CuZn2InO4 (P-3m1)
functional: HSE06 hybrid DFT
computed band gap: 1.77 eV

BaAg2GeS4 (I222)
functional: r2SCAN meta-GGA
electronic permittivity: 5.89
ionic permittivity: 5.84
refractive index: 2.43
birefringence: 0.188
reflectance below the gap: 0.173
electronic polarisability: 28.3 Å³ per formula unit

AgZnGa2 (C2/c)
functional: r2SCAN meta-GGA
colour CIELAB (L*): 91
colour CIELAB (a*): 0.00
colour CIELAB (b*): 1
colour CIELAB (C*): 1

Tl5PaS5 (C2/m)
functional: r2SCAN+rVV10
electrons per atom (filled shells, S 3p): 4.5
band centre from the valence band top (filled shells, S 3p): -1.95 eV

Ba2Pd3CuSb4 (P-4m2)
functional: r2SCAN meta-GGA
permittivity at 633 nm (ε1): -3.3
permittivity at 633 nm (ε2): 7.2

aluminum(100)/hexagonal gallium nitride (10-10) interface
functional: r2SCAN+rVV10
remark: this method failed a lab check: work of separation
work of separation: 2.08 J/m²

Li5SbO5 (C2/m)
functional: r2SCAN meta-GGA
static dielectric constant: 10.9

CaMgAu2 (P4/mmm)
functional: r2SCAN meta-GGA
states at Fermi level with spin-orbit coupling: 0.36 per eV per atom

chalcopyrite CuBSe2 (I-42d)
functional: DFT (PBEsol)
volume: 16.6 Å³/atom

Ta2V2C3 (C2/m)
functional: r2SCAN meta-GGA
percent change of axes for 1 percent of volume (a): 0.31
percent change of axes for 1 percent of volume (b): 0.31
percent change of axes for 1 percent of volume (c): 0.39

VNi5Pt6 (Cmmm)
functional: r2SCAN + spin-orbit coupling
orbital moments (spins along c, V): -0.006 μB

GaAl7O12 (R-3)
functional: r2SCAN, at 300 K with vibrations
volume at 300 K with vibrations by r2SCAN: 8.74 Å³ per atom